DFT results

## Ir2MoTi3 (space group P-3m1), (11-21) surface
DFT-r2SCAN results
surface energy γ: 3.04 J/m2

## Sr2YRuO6 (space group P21/c)
r²SCAN shifted to the HSE06 gap results
refractive index in the long-wavelength limit: 2.20
optical dielectric constant: 4.85
index of refraction n for 589 nm light: 2.34
long-wavelength Δn: 0.022
Δn(589 nm): 0.047
threshold energy for direct absorption of 1 per micrometer: 2.91 eV

## NaScBi2O6 (space group R3), -3% biaxial strain in the (0001) plane
DFT-r2SCAN results
theoretical E_gap: 1.37 eV

## Ru3NbSi4 (space group R3)
DFT-HSE06 results
elastic stiffness c33: 446.0 GPa
elastic stiffness c44: 76.54 GPa
νH: 0.302
longitudinal sound velocity vl (polycrystalline): 6.806 km s⁻¹
aggregate shear-wave velocity VS: 3.623 km s⁻¹
Debye temperature derived from elastic moduli: 506.3 K

## TlRbSiS3 (space group C2/m)
r²SCAN+rVV10 results
number of 4p electrons per rubidium atom in filled states: 6.0
rubidium 4p band centre (filled states only, valence band top at zero): -10.22 eV
number of 6s electrons per thallium atom in filled states: 1.9
thallium 6s band centre (filled states only, valence band top at zero): -3.74 eV
number of 6p electrons per thallium atom in filled states: 0.9
number of 3p electrons per silicon atom in filled states: 2.2

## Sc2Ni3Al9 (space group C2/c)
DFT-r2SCAN results
modulus of rigidity: 86.8 GPa
Young modulus: 210 GPa
Poisson's ratio σ: 0.21
ρ: 4.07 g/cm³
bulk modulus B: 120 GPa
universal anisotropy index A^U: 0.04

## Sn2Pb4Se5Te (space group P3m1), neutral selenium antisite on the tin site (SeSn) (site 2 of 2), vs. pure elements, 36 atoms/cell
DFT-PBEsol results
defect formation energy: 1.81 eV

## HgSO4 (space group Pmn21)
DFT-r2SCAN results
electron–LO-phonon coupling constant αe: 2.60
binding energy of the electron polaron: 98 meV
m*_pol (electron): 0.64 m₀
average energy of the polar longitudinal-optic modes: 36 meV

## Bi5PbHg2 (space group Cm)
DFT-r2SCAN results
DOS near EF (about ±0.2 eV): 0.465 states/eV per atom

## silicon disulfide (110) on top of Ba2ZrO4(110)
r²SCAN+rVV10 with HSE06 band edges results
Ev(SiS2) - Ev(Ba2ZrO4): -0.93 eV
Ec(SiS2) - Ec(Ba2ZrO4): -1.66 eV

## Sc6SiS5 (space group C2/m)
anisotropic Eliashberg theory in r²SCAN results
r2SCAN superconducting critical temperature from the anisotropic Eliashberg equations with any spin–orbit coupling (SOC) correction applied: 0.4 K

## MnMgBiO6 (space group P-1)
DFT-r2SCAN results
root-mean-square displacement of Bi along one axis at 0 K: 0.030 Å
root-mean-square displacement of Mg along one axis at 0 K: 0.055 Å
root-mean-square displacement of Mn along one axis at 0 K: 0.037 Å
root-mean-square displacement of O along one axis at 0 K: 0.056 Å

## CrMnY2O6 (space group P21/c), T/K = 600
r²SCAN+U results
median mean free path of heat carriers: 19 nm
median heat-carrier speed: 3.6 km s⁻¹
median lifetime of heat-carrying phonons: 5.0 ps

## 2H-TaLiS2, uniaxial strain ∥ [1-100]: -1.5%
DFT-r2SCAN results
⟨ε⊥⟩: 0.325 %

## Mo3AlMgLiO12 (space group R-3), (01-12) surface
DFT-r2SCAN results
remark: may be polar
surface energy γ: 0.94 J/m2

## BaSmCuO2(BO3) (space group P4bm)
r²SCAN shifted to the HSE06 gap results
RI at 589 nm (polarization ⊥ c): 2.22
n (E ∥ c, λ = 589 nm): 1.86